First-principles data

Compound  Space group  System  Method  Remark  Result
Y4C7  P21/c  B on C's site, site 4e at 0.3 0.65 0.24  HSE06  further charges may be stable  (-/3+) CTL above the VBM 0.05 eV; (-/3+) CTL below the CBM 1.14 eV
YCo2Al9  P6/mmm, hexagonal  -  r2SCAN  -  electric field gradient Vzz at Y -3.50 ×10²¹ V/m²; Y quadrupolar asymmetry parameter ηQ 0.00; electric field gradient Vzz at Co -2.19 ×10²¹ V/m²; Co quadrupolar asymmetry parameter ηQ 0.00; magnitude of e²qQ/h at the Co site 22.2 MHz; highest-frequency Co NQR line 4.77 MHz
KNaGdScS4  P21/m, monoclinic  -  r²SCAN with the gap of HSE06, with independent particles  -  extinction coefficient κ of the film at a wavelength of 193 nm 1.15; film n at 193 nm 2.23
Ho3Tl5  Cmcm, orthorhombic  -  r2SCAN  -  imaginary dielectric function ε2 (interband only) at 0.5 eV 83; imaginary dielectric function ε2 (interband only) at 0.75 eV 52; imaginary dielectric function ε2 (interband only) at 1 eV 46; imaginary dielectric function ε2 (interband only) at 1.25 eV 37; imaginary dielectric function ε2 (interband only) at 1.5 eV 31; imaginary dielectric function ε2 (interband only) at 2 eV 21
hexagonal gallium(III) nitride  -  Ca_Ga–In_Ga center  r2SCAN  -  lowest total energy found for defects 4.5 Å apart minus that of the nearest pair in the -1 charge state -0.07 eV
orthorhombic BaTiO3 (100) covered by palmierite-type Ba3P2O8 (0001)  -  -  r²SCAN+rVV10  -  interface separation energy 0.729 J/m2; shortest interatomic distance across the interface 2.09 Å; potential step due to the interface dipole -2.93 eV
TlMn2S4  P2/m  -  r²SCAN+U  -  density 4.53 g cm⁻³; energy above the convex hull of competing phases 112 meV/atom; N(EF) 0.41 per eV per atom
ZrRhPdAu  Pmmm  -  r2SCAN  -  Zr-4d N(EF) per eV per Zr atom 0.24; Rh-4d N(EF) per eV per Rh atom 0.045; Pd-4d N(EF) per eV per Pd atom 0.056; Au-5d N(EF) per eV per Au atom 0.025
SrLaPdPt  Amm2, orthorhombic  -  r2SCAN  -  plasma energy ħω_p 3.93 eV; root-mean-square Fermi velocity 5.20 ×10⁵ m/s; ρ0λ product 17.5 ×10⁻¹⁶ Ω m²; minimum unscreened plasma frequency 3.51 eV; ħω_p (max) 4.17 eV; product of bulk resistivity and mean free path (ρ0λ) along the optimal axis 16.1 ×10⁻¹⁶ Ω m²
orthorhombic BaPd (010) covered by bcc Na (110), fit 2  -  -  r²SCAN+rVV10  -  interface separation energy 0.408 J/m2; shortest interatomic distance across the interface 3.11 Å; work function of Na minus that of BaPd 0.763 eV
CsUOBr4  C2/m  -  r²SCAN+rVV10 shifted to the HSE06 gap  -  real part of the refractive index for E ∥ b at 589 nm 1.86; principal refractive index at 589 nm (35° from a) 1.97; n (λ = 589 nm, E at 15° to c) 2.01
SrAu2GeS4  I222, orthorhombic  -  r²SCAN and r²SCAN+rVV10  signs depend on the cell's orientation  r41 (ionic) 2.67 pm/V; r52 (ionic) 0.21 pm/V; r63 (ionic) -0.33 pm/V
AgAlTeS  I-42d, tetragonal  random solid solution  HSE06  -  computed band gap 2.00 eV
MnCo  Pmma, orthorhombic  +1% biaxial strain in the (001) plane  HSEsol  -  N(E) within ~0.2 eV of EF 0.426 states/eV per atom; ⟨vF⟩ 5.740 10⁵ m/s; ΔE vs. the undeformed cell 4.378 meV/atom; direction-averaged in-plane stress σip (positive for tension) 7.092 GPa
Cu2HgSiTe2Se2  Fmm2  -  r²SCAN+rVV10  -  copper phonon band centre 121 1/cm; mercury phonon band centre 58 1/cm; silicon phonon band centre 328 1/cm; tellurium phonon band centre 122 1/cm; selenium phonon band centre 150 1/cm
RbCaH3  Pm-3m  -  r2SCAN  -  computed minimum direct band gap 3.77 eV
YPdGe2  Immm, orthorhombic  -  r2SCAN  -  bare conduction-electron plasma energy Ep 3.74 eV; lowest bare plasma energy over all polarisations 2.66 eV; energy of the lowest plasmon mode 15.62 eV; opaque-surface solar absorptance α_sol 45 %; daylight transmittance of a 10 nm film 26 %; hyperbolic bandwidth 0.00 eV
CaScSn  Pnma, orthorhombic  -  r2SCAN  -  Sc-site μ_spin magnitude (incl. SOC) 0.52 μ_B; total spin moment (SOC included) 1.00 μB per formula unit
Mg2Ga13  R-3m  -  r2SCAN  -  real dielectric function ε1(633 nm) -17; imaginary part of the dielectric function at 633 nm 45
Re3Si  Pm-3n, cubic  -  PBEsol  -  computed band gap 0.00 eV
Hf4RhCu  P4/mmm, tetragonal  -  r2SCAN  -  electron count per formula unit in the interstitial region 0.31
Pd4AuGaP  P4/mmm  -  PBEsol  -  lowest optical phonon frequency at Γ (imaginary shown as negative) 79.16 1/cm
BaC8  Fddd  -  r2SCAN  -  CIE L* 81; colour parameter a* -1; b* coordinate in CIELAB colour space 7; C* value in CIELAB color space 7
CrH2C4PO4  Cmce, orthorhombic  -  r²SCAN+rVV10  -  one-dimensional r.m.s. amplitude of vibration of chromium atoms at 298 K 0.129 Å; one-dimensional r.m.s. amplitude of vibration of hydrogen atoms at 298 K 0.227 Å; one-dimensional r.m.s. amplitude of vibration of carbon atoms at 298 K 0.153 Å; one-dimensional r.m.s. amplitude of vibration of phosphorus atoms at 298 K 0.146 Å; one-dimensional r.m.s. amplitude of vibration of oxygen atoms at 298 K 0.200 Å